With DFT (r2SCAN), we obtain for Pt15AgZn4 [P4/mmm, tetragonal] a mean atoms-in-molecules (AIM) charge on Pt of -0.24 e, a mean atoms-in-molecules (AIM) charge on Ag of 0.35 e and a mean atoms-in-molecules (AIM) charge on Zn of 0.82 e.
With r2SCAN+rVV10, we obtain for InSnSe [P-3m1, trigonal] an In 5s electron count per atom (filled states) of 1.1, an occupied In 5s band center relative to the Fermi level of -6.47 eV, an In 5p electron count per atom (filled states) of 1.6, a Sn 5s electron count per atom (filled states) of 1.3, an occupied Sn 5s band center relative to the Fermi level of -8.01 eV and a Sn 5p electron count per atom (filled states) of 2.7.
Calculations on Ge(111) covered by Ag2BaSnSe4(010) with r2SCAN+rVV10 yield a work per unit area to separate the interface into two free surfaces of 1.14 J/m^2, a shortest nearest-neighbor distance across the interface of 2.46 Å and a dipole potential step across the interface of 0.0868 eV.
Calculations on Sc4PdZn2Ga [R-3m, rhombohedral] with DFT (r2SCAN) yield an unscreened free-electron (Drude) plasma energy of 3.85 eV, a lowest volume plasmon energy E_p of 13.63 eV, an opaque-surface solar absorptance α_sol of 47 %, a visible light transmittance of a 10 nm film of 34 %, a width of the hyperbolic frequency range of 0.00 eV and a mean imaginary part of the interband dielectric function from 800 to 2500 nm of 24.
With DFT (r2SCAN), we obtain for Zr4AgGa [I422] (-2.4% uniaxial strain along [100], other dimensions held) a minimum optical phonon frequency ω_min at the Γ point (imaginary modes negative) of 99.70 cm⁻¹.
Calculations on Y2CoGa4Ge2 [I4/mmm] with DFT (r2SCAN) yield a real part of the dielectric function at 633 nm of 6.1 and an ε_2 at 633 nm of 20.
With DFT (PBEsol), we obtain for MnCoIrSn [Pmmm, orthorhombic] a minimum optical phonon frequency ω_min at the Γ point (imaginary modes negative) of 101.7 cm⁻¹.
With r2SCAN+rVV10 with HSE06 band edges, we obtain for a bromine-on-selenium substitution (BrSe) in alpha-bismuth(III) selenide (multiplicity 6, Wyckoff letter c, fractional position 0, 0, 0.21) (remark: further charges may be stable) a (+/0) CTL above the VBM of 0.82 eV and a (+/0) CTL below the CBM of 0.00 eV.